Calculated properties

When Pt1 Yb1 (Pm3̄m) is calculated with rVV10, the theoretical energy band gap is 0.0 eV.